DFT results

According to r²SCAN, monoclinic YCo3 (space group C2/m) has a magnetic moment of 4.17 μB per formula unit. At the optB88-vdW level, rhombohedral CdCoC2S6 (space group R-3) (remark: another spin order may be lower) shows a magnetic moment of 0.90 μB per formula unit. According to MGGAC, tetragonal HfPdFeGa (space group I-4m2) has a magnetic moment of 0.00 μB per formula unit. According to r²SCAN, orthorhombic Co8P (space group Cmmm) (remark: the magnetic order is undecided) has a magnetic moment of 12.67 μB per formula unit. At the r²SCAN level, orthorhombic Na2BeI4 (space group Pnma) shows a magnetic moment of 0.00 μB per formula unit. According to r²SCAN, monoclinic MoFe5 (space group C2/m) (remark: doubtful; another spin order may be lower) has a magnetic moment of 11.29 μB per formula unit. At the HSE06 level, hexagonal FrCsMn2Br6 (space group P-6m2) (remark: not the ground state) shows a magnetic moment of 10.0 μB per formula unit. According to PBE+U, triclinic Cr3Te2O10 (space group P-1) (remark: another spin order may be lower) has a magnetic moment of 6.0 μB per formula unit.